DFT results

[hybrid DFT (HSE06)] rutile germanium(IV) oxide, nitrogen–gallium complex (N_{O}–Ga_{Ge}) (remark: Ga_Ge–N_O(+4) may not be converged; the host may rearrange around N_O(+4)): pairing energy for (Ga_{Ge}-N_{O})^+4 formed from Ga_{Ge}^0 + N_{O}^+4 (energy released on pairing) = 3.39 eV
[DFT (r2SCAN)] gallium mononitride, zinc–silicon complex (Zn_{Ga}–Si_{Ga}): pairing energy for (Si_{Ga}-Zn_{Ga})^0 formed from Si_{Ga}^+1 + Zn_{Ga}^-1 (energy released on pairing) = 0.55 eV
[hybrid DFT (HSE06)] baddeleyite-type hafnium(IV) oxide, scandium–aluminum complex (Sc_{Hf}–Al_{Hf}): pairing energy for (Al_{Hf}-Sc_{Hf})^-2 formed from Al_{Hf}^-1 + Sc_{Hf}^-1 (energy released on pairing) = -0.10 eV
[PBE0] zircon-type ZrSiO4, nitrogen–aluminum complex (N_{O}–Al_{Si}) (remark: Al_Si–N_O(+4) has rearranged away from the named sites; N_O(+5) can rearrange into a lower defect; N_O(+5) may not be converged; the host may rearrange around N_O(+5)): pairing energy for (Al_{Si}-N_{O})^+4 formed from Al_{Si}^-1 + N_{O}^+5 (energy released on pairing) = 4.44 eV
[hybrid DFT (HSE06)] hafnium(IV) silicate (I41/amd), vacancy–titanium complex (V_{Hf}–Ti_{Hf}) (remark: Ti_Hf–v_Hf(-4) may not be converged; v_Hf(-4) may not be converged): pairing energy for (Ti_{Hf}-V_{Hf})^-4 formed from Ti_{Hf}^0 + V_{Hf}^-4 (energy released on pairing) = 0.56 eV
[hybrid DFT (HSE06)] sinoite (disilicon dinitride oxide), vacancy–carbon complex (V_{N}–C_{N}) (remark: C_N–v_N can rearrange into a lower defect; v_N can rearrange into a lower defect): pairing energy for n-type limit, E_F = E_c (energy released on pairing) = -0.85 eV
[PBE0] beta-Ga2O3 (C2/m), Ca on Ga's site next to N on O's site: pairing energy for (Ca_{Ga}-N_{O})^+3 formed from Ca_{Ga}^-1 + N_{O}^+4 (energy released on pairing) = 1.55 eV, pairing energy for (Ca_{Ga}-N_{O})^-1 formed from Ca_{Ga}^-1 + N_{O}^0 (energy released on pairing) = -0.52 eV, pairing energy for (Ca_{Ga}-N_{O})^-2 formed from Ca_{Ga}^-1 + N_{O}^-1 (energy released on pairing) = -0.98 eV
[DFT (r2SCAN)] 4H-SiC (P63mc), Ge on Si's site next to Ge on Si's site: pairing energy for (Ge_{Si}-Ge_{Si})^0 formed from Ge_{Si}^0 + Ge_{Si}^0 (energy released on pairing) = -0.03 eV
[PBE0] c-diindium trioxide, carbon–aluminum complex (C_{O}–Al_{In}): pairing energy for (Al_{In}-C_{O})^+2 formed from Al_{In}^0 + C_{O}^+2 (energy released on pairing) = 0.85 eV
[hybrid DFT (HSE06)] gallium monophosphide, vacancy–zinc complex (V_{Ga}–Zn_{Ga}) (remark: Zn_Ga–v_Ga(-1) can rearrange into a lower defect; the host may rearrange around Zn_Ga–v_Ga(-1); Zn_Ga–v_Ga can rearrange into a lower defect; v_Ga can rearrange into a lower defect): pairing energy for (Zn_{Ga}-V_{Ga})^-1 formed from Zn_{Ga}^-1 + V_{Ga}^0 (energy released on pairing) = 0.22 eV
[hybrid DFT (HSE06)] bixbyite yttrium sesquioxide, fluorine–fluorine complex (F_{O}–F_{O}): pairing energy for (F_{O}-F_{O})^+2 formed from F_{O}^+1 + F_{O}^+1 (energy released on pairing) = -0.28 eV, pairing energy for (F_{O}-F_{O})^0 formed from F_{O}^0 + F_{O}^0 (energy released on pairing) = 0.49 eV, pairing energy for (F_{O}-F_{O})^-1 formed from F_{O}^-1 + F_{O}^0 (energy released on pairing) = 0.36 eV, pairing energy for (F_{O}-F_{O})^-2 formed from F_{O}^-1 + F_{O}^-1 (energy released on pairing) = -0.14 eV
[hybrid DFT (HSE06)] cubic boron monoarsenide (F-43m), hydrogen–vacancy complex (H_{i}–V_{As}) (remark: v_As–H_i(-1) can rearrange into a lower defect; v_As–H_i can rearrange into a lower defect; v_As(-1) can rearrange into a lower defect): pairing energy for n-type limit, E_F = E_c (energy released on pairing) = 3.13 eV
[DFT (r2SCAN)] ordered Hf0.5Zr0.5O2 (Pc), tantalum–lanthanum complex (Ta_{Hf}–La_{Hf}), atomically ordered alloy: pairing energy for (La_{Hf}-Ta_{Hf})^+1 formed from La_{Hf}^0 + Ta_{Hf}^+1 (energy released on pairing) = 0.12 eV, pairing energy for (La_{Hf}-Ta_{Hf})^0 formed from La_{Hf}^-1 + Ta_{Hf}^+1 (energy released on pairing) = 0.26 eV, pairing energy for (La_{Hf}-Ta_{Hf})^-1 formed from La_{Hf}^-1 + Ta_{Hf}^0 (energy released on pairing) = 0.10 eV, pairing energy for (La_{Hf}-Ta_{Hf})^-2 formed from La_{Hf}^-1 + Ta_{Hf}^-1 (energy released on pairing) = 0.05 eV
[hybrid DFT (HSE06)] beta-trisilicon tetranitride (P63/m), phosphorus–oxygen complex (P_{Si}–O_{N}) (remark: some electrons of O_N–P_Si(-4) may be the host's own; O_N–P_Si(-4) may not be converged; the host may rearrange around O_N(-3); some electrons of O_N(-3) may be the host's own; some electrons of P_Si(-3) may be the host's own): pairing energy for n-type limit, E_F = E_c (energy released on pairing) = -0.05 eV
[PBE0] monoclinic zirconium(IV) oxide, yttrium–chlorine complex (Y_{Zr}–Cl_{O}): pairing energy for (Cl_{O}-Y_{Zr})^0 formed from Cl_{O}^+1 + Y_{Zr}^-1 (energy released on pairing) = 0.49 eV, pairing energy for (Cl_{O}-Y_{Zr})^-1 formed from Cl_{O}^0 + Y_{Zr}^-1 (energy released on pairing) = 0.41 eV
[DFT (r2SCAN)] alpha-Al2O3 (R-3c), C on Al's site next to C on Al's site (remark: C_Al–C_Al(-4) may not be converged; the host may rearrange around C_Al(-3)): pairing energy for (C_{Al}-C_{Al})^-4 formed from C_{Al}^-3 + C_{Al}^-1 (energy released on pairing) = 4.53 eV
[hybrid DFT (HSE06)] zinc-blende GaAs (F-43m), In on Ga's site next to Si on As's site: pairing energy for E_F = E_v + E_g/2 (energy released on pairing) = -0.08 eV, pairing energy for n-type limit, E_F = E_c (energy released on pairing) = -0.08 eV
[PBE0] aluminium nitride, nitrogen–gallium complex (N_{i}–Ga_{Al}): pairing energy for (Ga_{Al}-N_{i})^+3 formed from Ga_{Al}^0 + N_{i}^+3 (energy released on pairing) = 0.28 eV, pairing energy for (Ga_{Al}-N_{i})^+2 formed from Ga_{Al}^0 + N_{i}^+2 (energy released on pairing) = 0.18 eV, pairing energy for (Ga_{Al}-N_{i})^+1 formed from Ga_{Al}^0 + N_{i}^+1 (energy released on pairing) = -0.01 eV, pairing energy for (Ga_{Al}-N_{i})^0 formed from Ga_{Al}^0 + N_{i}^0 (energy released on pairing) = -0.08 eV, pairing energy for (Ga_{Al}-N_{i})^-1 formed from Ga_{Al}^0 + N_{i}^-1 (energy released on pairing) = -0.06 eV, pairing energy for (Ga_{Al}-N_{i})^-3 formed from Ga_{Al}^0 + N_{i}^-3 (energy released on pairing) = 0.01 eV
[DFT (r2SCAN)] germanium, oxygen–fluorine complex (O_{i}–F_{i}): pairing energy for (F_{i}-O_{i})^+1 formed from F_{i}^+1 + O_{i}^0 (energy released on pairing) = 0.58 eV, pairing energy for (F_{i}-O_{i})^-1 formed from F_{i}^-1 + O_{i}^0 (energy released on pairing) = 0.44 eV
[hybrid DFT (HSE06)] hexagonal boron nitride, carbon–aluminum complex (C_{N}–Al_{B}): pairing energy for (Al_{B}-C_{N})^+1 formed from Al_{B}^0 + C_{N}^+1 (energy released on pairing) = 0.57 eV, pairing energy for (Al_{B}-C_{N})^0 formed from Al_{B}^0 + C_{N}^0 (energy released on pairing) = -0.21 eV, pairing energy for (Al_{B}-C_{N})^-1 formed from Al_{B}^0 + C_{N}^-1 (energy released on pairing) = -0.34 eV
[hybrid DFT (HSE06)] alpha-quartz silicon(IV) oxide (P3221), copper–sulfur complex (Cu_{i}–S_{O}): pairing energy for (S_{O}-Cu_{i})^+1 formed from S_{O}^0 + Cu_{i}^+1 (energy released on pairing) = 0.51 eV
[hybrid DFT (HSE06)] wurtzite ZnO (P63mc), Ag on Zn's site next to S on O's site (remark: Ag_Zn–S_O(+5) can rearrange into a lower defect; Ag_Zn–S_O(+5) has rearranged away from the named sites; the host may rearrange around Ag_Zn–S_O(+5); Ag_Zn–S_O(+5) may not be converged; the host may rearrange around S_O(+2)): pairing energy for p-type limit, E_F = E_v (energy released on pairing) = 3.82 eV
[hybrid DFT (HSE06)] elemental silicon, zinc–phosphorus complex (Zn_{Si}–P_{Si}): pairing energy for (P_{Si}-Zn_{Si})^0 formed from P_{Si}^+1 + Zn_{Si}^-1 (energy released on pairing) = 1.06 eV, pairing energy for (P_{Si}-Zn_{Si})^-1 formed from P_{Si}^+1 + Zn_{Si}^-2 (energy released on pairing) = 1.37 eV
[DFT (r2SCAN)] indium gallium zinc oxide (P2/m), nitrogen–fluorine complex (N_{O}–F_{O}), atomically ordered alloy: pairing energy for (F_{O}-N_{O})^+1 formed from F_{O}^+1 + N_{O}^0 (energy released on pairing) = 0.03 eV, pairing energy for (F_{O}-N_{O})^0 formed from F_{O}^+1 + N_{O}^-1 (energy released on pairing) = 0.65 eV
[PBE0] C-type scandium sesquioxide, hydrogen–zirconium complex (H_{i}–Zr_{Sc}): pairing energy for (Zr_{Sc}-H_{i})^+2 formed from Zr_{Sc}^+1 + H_{i}^+1 (energy released on pairing) = -0.21 eV, pairing energy for (Zr_{Sc}-H_{i})^0 formed from Zr_{Sc}^+1 + H_{i}^-1 (energy released on pairing) = 0.47 eV, pairing energy for (Zr_{Sc}-H_{i})^-2 formed from Zr_{Sc}^-1 + H_{i}^-1 (energy released on pairing) = -0.06 eV
[DFT (r2SCAN)] rhombohedral perovskite lanthanum aluminium oxide, vacancy–nitrogen complex (V_{O}–N_{O}): pairing energy for (N_{O}-V_{O})^+3 formed from N_{O}^+1 + V_{O}^+2 (energy released on pairing) = 0.00 eV, pairing energy for (N_{O}-V_{O})^+2 formed from N_{O}^0 + V_{O}^+2 (energy released on pairing) = 0.39 eV, pairing energy for (N_{O}-V_{O})^+1 formed from N_{O}^-1 + V_{O}^+2 (energy released on pairing) = 0.58 eV, pairing energy for (N_{O}-V_{O})^0 formed from N_{O}^-1 + V_{O}^+1 (energy released on pairing) = 0.36 eV, pairing energy for (N_{O}-V_{O})^-1 formed from N_{O}^-1 + V_{O}^0 (energy released on pairing) = 0.18 eV
[hybrid DFT (HSE06)] zinc-blende GaSb (F-43m), Si on Sb's site next to Si on Sb's site: pairing energy for p-type limit, E_F = E_v (energy released on pairing) = -0.25 eV, pairing energy for E_F = E_v + E_g/2 (energy released on pairing) = -0.25 eV, pairing energy for n-type limit, E_F = E_c (energy released on pairing) = -0.25 eV, pairing energy for neutral defects (energy released on pairing) = -0.25 eV
[hybrid DFT (HSE06)] anatase TiO2 (I41/amd), Al on Ti's site next to N on O's site (remark: the host may rearrange around Al_Ti–N_O(0)): pairing energy for neutral defects (energy released on pairing) = 1.25 eV